DFT results

1. a-ZTO (Zn:Sn = 75:25): r2SCAN+rVV10 (remark: a learned potential made the glass; this method failed its lab check; its conductivities tend to be low) Allen-Feldman thermal conductivity at 300 K 0.776 W/(m K), thermal diffusivity at 300 K 0.292 mm²/s
2. amorphous Al71Si16Ba8Sr5 oxide: r2SCAN+rVV10 (remark: a learned potential made the glass; this method failed its lab check; its conductivities tend to be low) Allen-Feldman thermal conductivity at 300 K 1.02 W/(m K), thermal diffusivity at 300 K 0.478 mm²/s
3. a-Zr-Ta-Ti-O (cation ratio Zr:Ta:Ti = 54:27:19): r2SCAN+rVV10 (remark: a learned potential made the glass; this method failed its lab check; its conductivities tend to be low) Allen-Feldman thermal conductivity at 300 K 0.910 W/(m K), thermal diffusivity at 300 K 0.370 mm²/s
4. amorphous Sb33Te35Se32: r2SCAN+rVV10 (remark: a learned potential made the glass; this method failed its lab check; its conductivities tend to be low) Allen-Feldman thermal conductivity at 300 K 0.171 W/(m K), thermal diffusivity at 300 K 0.139 mm²/s
5. a-Hf-Al-La-O (cation ratio Hf:Al:La = 37:33:30): r2SCAN+rVV10 (remark: a learned potential made the glass; this method failed its lab check; its conductivities tend to be low) Allen-Feldman thermal conductivity at 300 K 0.765 W/(m K), thermal diffusivity at 300 K 0.331 mm²/s
6. amorphous Ga25Ge14Se61: r2SCAN+rVV10 (remark: a learned potential made the glass; this method failed its lab check; its conductivities tend to be low) Allen-Feldman thermal conductivity at 300 K 0.206 W/(m K), thermal diffusivity at 300 K 0.142 mm²/s
7. a-In$_2$O$_3$: r2SCAN+rVV10 (remark: a learned potential made the glass; this method failed its lab check; its conductivities tend to be low) Allen-Feldman thermal conductivity at 300 K 0.802 W/(m K), thermal diffusivity at 300 K 0.326 mm²/s
8. amorphous Ca-doped SiO$_2$ (10 cation % Ca): r2SCAN+rVV10 (remark: a learned potential made the glass; the cells have voids; this method failed its lab check; its conductivities tend to be low) Allen-Feldman thermal conductivity at 300 K 0.906 W/(m K), thermal diffusivity at 300 K 0.532 mm²/s
9. a-Al$_{24}$Hf$_{18.1}$O$_{28.9}$N$_{28.9}$: r2SCAN+rVV10 (remark: a learned potential made the glass; this method failed its lab check; its conductivities tend to be low) Allen-Feldman thermal conductivity at 300 K 0.824 W/(m K), thermal diffusivity at 300 K 0.344 mm²/s
10. a-B$_{0.902}$N$_{0.098}$:H (18 at.% H, mass density 2.446 g cm⁻³): r2SCAN+rVV10 (remark: a learned potential made the glass; the glass is under strong stress; this method failed its lab check; its conductivities tend to be low) Allen-Feldman thermal conductivity at 300 K 1.54 W/(m K), thermal diffusivity at 300 K 0.584 mm²/s